## tetragonal In$_2$RhNi$_2$Sc$_5$ [P4/mbm, tetragonal]
DFT-r2SCAN results
permittivity at 633 nm (ε1): -0.86
permittivity at 633 nm (ε2): 16

## MgCd4Se5 [Cm], (010) surface, 4.3 Å film
DFT-PBEsol results
surface electron affinity: 3.77 eV

## orthorhombic uranium tetraaluminide (UAl$_4$) [Imma, orthorhombic]
DFT-r2SCAN results
states at the Fermi level per eV per atom of its element (U 6d): 0.33
states at the Fermi level per eV per atom of its element (U 5f): 0.61
states at the Fermi level per eV per atom of its element (Al 3p): 0.14

## monoclinic GaNi$_4$Ge$_3$ [Cm, monoclinic]
DFT-r2SCAN results
mean energy of a set of vacancies: 0.91 eV

## Au(001) on SrSnO3(001) (orthorhombic perovskite structure)
r2SCAN+rVV10 results
spacing: 1.76 Å

## (11-20)-oriented rhombohedral BiCsSTe surface [R3m, rhombohedral], slab thickness = 13.0 Å
DFT-PBEsol results
theoretical smallest direct gap: 1.568 eV

## Mn2Al2C3 [R-3m], double counting: fixed, bands: r2scan, kelvin: 600
r2SCAN+DMFT at 600 K with a fixed double counting results
magnetic ions' share of the states at the poorer edge of the gap by DMFT, taken as 0 if there is no gap or a wide band sets it: 0.00 %

## orthorhombic Mn$_5$Si [Amm2, orthorhombic]
DFT-r2SCAN results
magnetic moment: 0.35 μB per atom

## Pnnm NiSb2(010) on Fd-3m Ag2MoO4(110)
r2SCAN+rVV10 with HSE06 band edges results
remark: this method failed a lab check: a barrier's change between two metals on one substrate
electron barrier: 1.78 eV
hole barrier: 1.72 eV

## graphite (C) [P63/mmc], Al substituting for C (site 1 of 2), 1 in 48
DFT (LDA) results
theoretical gap between filled and empty levels: 0.000 eV

## (110)-oriented monoclinic Ti$_6$C$_3$N$_2$ surface [C2/m, monoclinic], slab thickness = 4.3 Å
DFT-r2SCAN results
mean distance to the nearest neighbour: 1.995 Å
distance between the film's outermost nuclei: 3.306 Å
shortest distance between two atoms: 1.954 Å

## hexagonal Ta$_7$BiO$_{19}$ [P-6c2, hexagonal], calculated at 300 K
DFT-r2SCAN results
lattice thermal conductivity (a): 1.3 W/(m K)
lattice thermal conductivity (b): 1.3 W/(m K)

## I4/mmm TiAl$_3$ (112) grown on P6$_3$/mmc AuSn (0001)
r2SCAN+rVV10 results
shortest distance across: 2.42 Å

## CaZnF4 [I41/a]
RPA@r2SCAN results
formation energy: -3.37 eV per atom

## SnAg$_2$, (100) film, about 7 Å thick, with bismuth in place of the outermost tin
HISS results
remark: doubtful
work function: 4.35 eV

## tetragonal AlFe$_2$ [I4/mmm, tetragonal]
DFT-r2SCAN results
absorption of a small sphere in water (400 to 700 nm): 20 μm²/μm³
absorption of a small sphere in water (700 to 1350 nm): 6.4 μm²/μm³